Calculated properties

- PbBa2As2 (Cmc2_1): GGA-PBEsol volume of the unit cell 665.7 Å³, number of formula units Z 4
- Ba3O4 (P6_3/mmc): r²SCAN volume of the unit cell (14 atoms) 323.1 Å³, volume per atom 23.08 Å³
- NiTiSi (F-43m): r²SCAN unit cell volume 170.2 Å³, number of atoms in the cell 12
- Pb2Rb2CsF7 (C2/m): r²SCAN volume of the conventional unit cell 547.2 Å³, number of formula units Z 2, volume per atom 22.80 Å³
- Zr2N (P-3m1): r²SCAN conventional cell volume (3 atoms) 49.08 Å³
- Na2PdCl5 (Cmcm): r2SCAN+rVV10 cell volume V 798.7 Å³, number of formula units Z 4
- Sn2BiLiO6 (R3): PET-MAD-S 1.6+D3(BJ) (machine-learned potential) cell volume (hexagonal axes) 372.9 Å³, number of atoms in the cell 30
- GaAlZn8Ti10 (I4/mmm): PET-OMat-S (machine-learned potential) volume of the conventional unit cell (40 atoms) 624.8 Å³, volume per atom 15.62 Å³
- GaInTe3 (R32): GGA-PBEsol volume of the unit cell (hexagonal axes, 30 atoms) 887.8 Å³, volume per atom 29.59 Å³
- BiSbSe3 (Cc): GGA-PBEsol unit cell volume (Z = 4) 538.5 Å³, volume per atom 26.92 Å³
- LiGeCl3 (R3c): r2SCAN+rVV10 unit cell volume (hexagonal axes, 30 atoms) 720.9 Å³, volume per atom 24.03 Å³
- IrRhLu2 (P4/mmm): r²SCAN volume of the conventional unit cell (Z = 1) 74.12 Å³, volume per atom 18.53 Å³